First-principles data

Calculations on Ga2Al2As2O9 (space group Pbam) with r2SCAN shifted to the HSE06 gap yield an index of refraction along a at a wavelength of 589 nm of 1.88, a refractive index at 589 nm for light polarized along b of 1.89 and an index of refraction for c-polarized light (589 nm) of 1.90.
With r²SCAN, we obtain for Ca2RhZn6 (space group P-3m1) a shear modulus of 25.5 GPa, a Young's modulus of 68.4 GPa, a Poisson's coefficient ν of 0.34, a crystal density of 5.95 g/cm³, a bulk modulus B of 70.5 GPa and a universal anisotropy factor AU of 2.7.